Simulation summary

Ti20La3N30(001) slab in P2/m; r2SCAN meta-GGA; surface energy γ: 1.17 J/m^2
Ge15P12Se73 glass; r2SCAN+rVV10 (remark: a learned potential made the glass; this method failed its lab check; its conductivities tend to be low); κAF at 100 K: 0.127 W/m-K; κAF at 150 K: 0.134 W/m-K; κAF at 200 K: 0.137 W/m-K; κAF at 250 K: 0.138 W/m-K; κAF at 400 K: 0.140 W/m-K; κAF at 500 K: 0.141 W/m-K
UPtNaS3 in Cmcm; r2SCAN meta-GGA; electron effective mass along the a axis: 3.0 mₑ; conduction-band effective mass along b: 7.9 mₑ; electron effective mass along c: 9.1 mₑ
R-3 CaPtF6(10-11) on P43212 ZnP2(001); r2SCAN+rVV10; work per unit area to separate the interface into two free surfaces: 0.643 J/m^2; minimum atom–atom distance between film and substrate: 2.00 Å; interface dipole: 0.563 eV
CrNb2Ta3C6 in P3m1; DFT-LDA; net magnetic moment μ: 0.13 Bohr magnetons per atom
AlSbO4 in Cmcm; DFT (PBEsol); heat of formation: -1.89 eV atom⁻¹
Na3LiNp2O6 in C2/m; r2SCAN+U; ΔE_hull: 38 meV/atom; calculated density: 6.51 g cm⁻³
Ta5NbC6 in C2/m; r2SCAN meta-GGA; R at λ = 450 nm: 31 %; R at λ = 550 nm: 56 %; R at λ = 633 nm: 65 %; R at λ = 650 nm: 67 %